Computed values

Task: estimate the PBEsol+DMFT result for CrIr3 (Pm-3m).
Answer: electronic heat capacity coefficient γ 17.588 mJ/(mol K²)

Task: estimate the r2SCAN result for Nb2MoCu (P4/mmm).
Answer: energy above hull 88 meV/atom, cohesive energy 5.59 eV/atom, states at Fermi level 0.90 per eV per atom, unenhanced Sommerfeld coefficient 8.48 mJ/(mol K²) and density 9.03 g/cm³

Task: estimate the r2SCAN, harmonic, at constant volume result for CaTeO3 (P21).
Answer: harmonic heat capacity at 298 K by r2SCAN 99.0 J/(mol K)

Task: estimate the r2SCAN result for YMnNi4 (Cmmm).
Answer: energy above hull 6 meV/atom, cohesive energy 4.65 eV/atom, states at Fermi level 0.58 per eV per atom, unenhanced Sommerfeld coefficient 8.22 mJ/(mol K²) and density 7.52 g/cm³

Q: What does r2SCAN give for Cu5Zn8?
A: The volume change on forming from the elements is -3.48 %, the heat of formation is -156 kJ/mol and the energy above competing phases is -52 kJ/mol.

Q: What does r2SCAN give for amorphous W50B40Si10 (remark: a learned potential made the glass)?
A: The states at Fermi level is 0.37 per eV per atom and the bare Sommerfeld coefficient is 1.05 ×10⁻⁴ k_B/K per atom.

Task: estimate the r2SCAN result for Ta10Ga6C (tantalum gallium carbide) (P-31m, #162).
Answer: energy above hull 0.0 meV/atom, cohesive energy 6.56 eV/atom, states at Fermi level 0.53 per eV per atom, unenhanced Sommerfeld coefficient 21.1 mJ/(mol K²), density 13.84 g/cm³ and formation energy with spin-orbit coupling -0.440 eV/atom

Q: What does r2SCAN give for LaWN3 (lanthanum tungsten nitride) (Amm2, #38)?
A: The energy above hull is 15 meV/atom, the cohesive energy is 6.46 eV/atom, the states at Fermi level is 0.07 per eV per atom, the unenhanced Sommerfeld coefficient is 0.75 mJ/(mol K²), the density is 9.16 g/cm³ and the formation energy with spin-orbit coupling is -1.194 eV/atom.

Task: estimate the PBEsol+DMFT result for Ni3PdAu2Zn2 intermetallic (Fmmm, #69).
Answer: electronic heat capacity coefficient γ 45.312 mJ/(mol K²)

Q: What does PBEsol+DMFT give for Rh4CoNi5 (C2/m)?
A: The electronic heat capacity coefficient γ is 104.5 mJ/(mol K²).

Q: What does PBEsol+DMFT give for Sc3Fe2RuSi3 (Amm2) (-1.2% biaxial strain in the (001) plane)?
A: The electronic heat capacity coefficient γ is 16.353 mJ/(mol K²).

Q: What does PBEsol+DMFT give for Rh2CoPtAl4 intermetallic (R-3m, #166) ((0001) in-plane biaxial strain of -2%)?
A: The electronic heat capacity coefficient γ is 27.240 mJ/(mol K²).